Simulation summary

## tetragonal MgCdZn2Te4 (space group I-42m), V(Mg) defect
r2SCAN+rVV10 with HSE06 band edges results
remark: further charges may be stable
ZPL (e⁻ capture at q = -1): 1.40 eV
Franck–Condon shift for electron capture at charge -1: 0.28 eV
mean phonon energy ħω for electron capture at q = -1: 15 meV
Huang–Rhys factor S (lower bound, electron capture, q = -1): 19.5
classical barrier height Eb for radiationless electron capture at defect charge -1: 1.11 eV
luminescence band maximum for radiative capture of an electron by the defect with charge -1: 1.12 eV

## hexagonal Na6SbP (space group P-6m2)
r2SCAN+rVV10 results
heat of formation: -0.5 eV atom⁻¹